Task: estimate the PET-OMAD-S (machine-learned potential) result for In2SbBi (I-42d, no. 122).
Answer: lowest Γ-point phonon frequency excluding acoustic modes (imaginary reported as negative) 30.03 cm⁻¹, isotropically averaged linear thermal expansion coefficient (TEC) at room temperature 3.962 ×10⁻⁶ K⁻¹, Grüneisen constant γ at room temperature 0.390, isobaric heat capacity at room temperature 97.40 J/(mol K) and S(298.15 K) 189.96 J/(mol K)

Q: What does r²SCAN give for Mg2CoRhSb2 (Ibam, no. 72)?
A: The formation energy relative to the convex hull is 55 meV/atom, the E_coh is 3.52 eV atom⁻¹, the DOS at EF is 0.38 per eV per atom, the Sommerfeld constant without mass enhancement is 5.40 mJ/(mol K²), the crystallographic density Dx is 6.64 g/cc and the E_form (SOC) is -0.407 eV atom⁻¹.

Task: estimate the GGA-PBEsol result for Sc3CPb (Pm-3m, no. 221).
Answer: lowest Γ-point phonon frequency excluding acoustic modes (imaginary reported as negative) 126.3 cm⁻¹, isotropically averaged linear thermal expansion coefficient (TEC) at room temperature 8.639 ×10⁻⁶ K⁻¹, Grüneisen constant γ at room temperature 1.364, isobaric heat capacity at room temperature 111.35 J/(mol K) and S(298.15 K) 137.35 J/(mol K)

Task: estimate the r²SCAN result for Ce6PuMg2 (C2/m, no. 12).
Answer: formation energy relative to the convex hull 0.0 meV/atom, E_coh 3.46 eV atom⁻¹, DOS at EF 1.29 per eV per atom, Sommerfeld constant without mass enhancement 27.27 mJ/(mol K²), crystallographic density Dx 7.49 g/cc and E_form (SOC) -0.065 eV atom⁻¹

Q: What does r²SCAN give for Ni7Al (Fm-3m, no. 225)?
A: The formation energy relative to the convex hull is 23 meV/atom, the E_coh is 4.71 eV atom⁻¹, the DOS at EF is 1.03 per eV per atom, the Sommerfeld constant without mass enhancement is 19.36 mJ/(mol K²) and the crystallographic density Dx is 8.45 g/cc.

Q: What does r²SCAN give for VCoNiRh (Pmmm)?
A: The formation energy relative to the convex hull is 13 meV/atom, the E_coh is 5.12 eV atom⁻¹, the DOS at EF is 0.44 per eV per atom, the Sommerfeld constant without mass enhancement is 4.16 mJ/(mol K²) and the crystallographic density Dx is 9.45 g/cc.

Task: estimate the r²SCAN+rVV10, harmonic, at constant volume result for Mg2Pb2AsP3 (C2, no. 5).
Answer: r²SCAN-calculated harmonic lattice heat capacity Cv at 298 K 181.6 J/(mol K)

Q: What does r²SCAN+rVV10 give for Ba2NBr (R-3m)?
A: The phonon entropy at 50 K is 29.2 J/(mol K), the phonon entropy at 100 K is 73.6 J/(mol K), the phonon entropy at 200 K is 132.4 J/(mol K), the phonon entropy at 298 K is 170.0 J/(mol K), the phonon entropy at 600 K is 238.0 J/(mol K) and the phonon entropy at 1000 K is 288.8 J/(mol K).

Q: What does PBEsol+DMFT give for Rh7Sn (Fm-3m, no. 225)?
A: The γ is 24.816 mJ/(mol K²).

Q: What does PBEsol+DMFT give for CuAl2-type Ta2Ni (I4/mcm)?
A: The γ is 7.809 mJ/(mol K²).

Task: estimate the r²SCAN+rVV10 result for K2PdAs2 (Cmcm, no. 63).
Answer: phonon entropy at 50 K 34.5 J/(mol K), phonon entropy at 100 K 87.0 J/(mol K), phonon entropy at 200 K 161.0 J/(mol K), phonon entropy at 298 K 208.0 J/(mol K), phonon entropy at 600 K 293.5 J/(mol K) and phonon entropy at 1000 K 357.0 J/(mol K)

Task: estimate the r²SCAN result for Zr3TaSi2 (Fmm2, no. 42).
Answer: formation energy relative to the convex hull 44 meV/atom, E_coh 6.49 eV atom⁻¹, DOS at EF 0.41 per eV per atom, Sommerfeld constant without mass enhancement 5.76 mJ/(mol K²), crystallographic density Dx 7.70 g/cc and E_form (SOC) -0.760 eV atom⁻¹

Task: estimate the PBEsol+DMFT result for TiZn5 (Cmmm, no. 65) (with the lattice vectors of HfZn5).
Answer: γ 8.628 mJ/(mol K²)

Task: estimate the r²SCAN result for Au6In5 (Cmmm, no. 65).
Answer: formation energy relative to the convex hull 45 meV/atom, E_coh 3.17 eV atom⁻¹, DOS at EF 0.34 per eV per atom, Sommerfeld constant without mass enhancement 8.9 mJ/(mol K²), crystallographic density Dx 12.47 g/cc and E_form (SOC) -0.211 eV atom⁻¹

Task: estimate the r²SCAN result for SrLa2Ag2 (P4/mbm, no. 127).
Answer: formation energy relative to the convex hull 69 meV/atom, E_coh 3.23 eV atom⁻¹, DOS at EF 1.28 per eV per atom, Sommerfeld constant without mass enhancement 15.05 mJ/(mol K²) and crystallographic density Dx 6.10 g/cc

Task: estimate the r²SCAN result for Cu3Sn with Ni substituted for 6 of the 30 Cu atoms and Ga for 2 of the 10 Sn atoms.
Answer: relative formation volume ΔVf/V_elements -10.59 %, formation energy (E_form) -0.0558 eV/atom and energy above competing phases 0.0521 eV/atom

Q: What does r²SCAN give for Au6Ga (R-3, no. 148)?
A: The formation energy relative to the convex hull is 56 meV/atom, the E_coh is 3.35 eV atom⁻¹, the DOS at EF is 0.29 per eV per atom, the Sommerfeld constant without mass enhancement is 4.83 mJ/(mol K²), the crystallographic density Dx is 17.02 g/cc and the E_form (SOC) is -0.011 eV atom⁻¹.

Task: estimate the r²SCAN result for Mn2Ir5SiB2 (P4/mbm, no. 127).
Answer: formation energy relative to the convex hull 0.0 meV/atom, E_coh 6.46 eV atom⁻¹, DOS at EF 0.15 per eV per atom, Sommerfeld constant without mass enhancement 3.6 mJ/(mol K²), crystallographic density Dx 14.91 g/cc and E_form (SOC) -0.523 eV atom⁻¹

Q: What does r²SCAN+rVV10 give for Au3TiTe4 (P-43m, no. 215)?
A: The formation energy relative to the convex hull is 60 meV/atom, the E_coh is 3.59 eV atom⁻¹, the DOS at EF is 0.60 per eV per atom, the Sommerfeld constant without mass enhancement is 11.28 mJ/(mol K²), the crystallographic density Dx is 8.26 g/cc and the E_form (SOC) is -0.295 eV atom⁻¹.

Task: estimate the r²SCAN result for YSc3Cu4 (P4/mmm, no. 123).
Answer: formation energy relative to the convex hull 20 meV/atom, E_coh 4.22 eV atom⁻¹, DOS at EF 0.60 per eV per atom, Sommerfeld constant without mass enhancement 11.28 mJ/(mol K²) and crystallographic density Dx 5.54 g/cc

Q: What does PBEsol+DMFT at 600 K with a fixed double counting give for Co5B16 (Pmma)?
A: The magnetic-ion share of the DMFT DOS at the gap edge where that share is smaller (0 if gapless or if a wide band sets the gap) is 0.00 % and the electronic heat capacity coefficient by DMFT is 12.0 mJ/(mol K²).

Task: estimate the PBEsol+DMFT result for B2 rhodium aluminide (RhAl) (Pm-3m, no. 221) (under uniaxial strain of -2% in the [110] direction).
Answer: γ 1.334 mJ/(mol K²)

Task: estimate the PBEsol+DMFT result for the (110) surface of V3Mn2Fe (P4/mmm) (8.0 Å film).
Answer: γ 51.360 mJ/(mol K²)

Task: estimate the r²SCAN+rVV10 result for NiPS4 (P-1, no. 2).
Answer: phonon entropy at 50 K 27.6 J/(mol K), phonon entropy at 100 K 63.6 J/(mol K), phonon entropy at 200 K 124.8 J/(mol K), phonon entropy at 298 K 171.6 J/(mol K), phonon entropy at 600 K 267.0 J/(mol K) and phonon entropy at 1000 K 340.8 J/(mol K)

Task: estimate the r²SCAN result for AgZn2WO6 (P1, no. 1).
Answer: constant-volume heat capacity (Cv, 50 K) 44 J/(mol K), constant-volume heat capacity (Cv, 100 K) 95 J/(mol K), constant-volume heat capacity (Cv, 200 K) 161 J/(mol K), constant-volume heat capacity (Cv, 298 K) 196 J/(mol K), constant-volume heat capacity (Cv, 600 K) 232 J/(mol K) and constant-volume heat capacity (Cv, 1000 K) 243 J/(mol K)

Task: estimate the PBEsol+DMFT result for LuNbSi (P4/nmm, no. 129).
Answer: γ 8.622 mJ/(mol K²)

Q: What does PBEsol+DMFT give for Co2PtNi (Amm2, no. 38) (-1.5% (100) biaxial strain)?
A: The γ is 73.32 mJ/(mol K²).

Q: What does r²SCAN give for Y6C2NTe3 (C2/m, no. 12)?
A: The formation energy relative to the convex hull is 46 meV/atom, the E_coh is 5.57 eV atom⁻¹, the DOS at EF is 0.26 per eV per atom, the Sommerfeld constant without mass enhancement is 7.3 mJ/(mol K²), the crystallographic density Dx is 6.03 g/cc and the E_form (SOC) is -1.267 eV atom⁻¹.

Q: What does PBEsol+DMFT give for Ca2Co3Au (R-3m, no. 166) (-2% (10-10) biaxial strain)?
A: The γ is 116.76 mJ/(mol K²).

Q: What does r²SCAN+rVV10 give for HgPu(SO4)2 (C2/m, no. 12)?
A: The formation energy relative to the convex hull is 109 meV/atom, the E_coh is 4.54 eV atom⁻¹, the DOS at EF is 0.15 per eV per atom, the Sommerfeld constant without mass enhancement is 4.2 mJ/(mol K²), the crystallographic density Dx is 5.22 g/cc and the E_form (SOC) is -1.752 eV atom⁻¹.

Task: estimate the r²SCAN, harmonic result for defect chalcopyrite zinc aluminum selenide (ZnAl2Se4).
Answer: first phonon band gap edge ratio from r2SCAN (upper/lower, 1 when there is no gap) 1.44, phonon zero-point energy computed with the r2SCAN functional 36.5 meV/atom and r2SCAN vibrational entropy at 298 K 225.4 J/(mol K)

Task: estimate the r²SCAN result for TiAuB (Cmcm, no. 63).
Answer: formation energy relative to the convex hull 84 meV/atom, E_coh 5.48 eV atom⁻¹, DOS at EF 0.36 per eV per atom, Sommerfeld constant without mass enhancement 2.55 mJ/(mol K²), crystallographic density Dx 11.23 g/cc and E_form (SOC) -0.736 eV atom⁻¹